DFT results

In2AlAs3 (Pm) by MACE-MPA-0 (machine-learned potential) → unit cell volume (12 atoms) 328.5 Å³
B2 ScAg (Pm-3m) by r²SCAN+D4 → unit cell volume (2 atoms) 39.40 Å³, volume per atom 19.70 Å³
Ba2GaTaO6 (Fm-3m) by r2SCAN meta-GGA → unit cell volume (Z = 4) 524.0 Å³, volume per atom 13.10 Å³
orthorhombic francium cesium bromide FrCs3Br4 (Cmmm) by r2SCAN meta-GGA → unit cell volume 796.2 Å³, number of formula units Z 2
cubic cadmium aluminum telluride Cd4Al6Te13 (I-43m) by HSE06+D3 → unit cell volume 1658 Å³, number of atoms in the cell 46, volume per atom 36.05 Å³
cubic ordered Hf0.75Ti0.25O2 (P-43m) by TM → unit cell volume 127.9 Å³, number of atoms in the cell 12
monoclinic calcium lanthanum hafnium oxide Ca3LaHf4O12 (Pm) by r2SCAN meta-GGA → unit cell volume (20 atoms) 259.8 Å³
tetragonal intermetallic Nb5VW4 (P4/mmm) by r2SCAN meta-GGA → unit cell volume (10 atoms) 166.3 Å³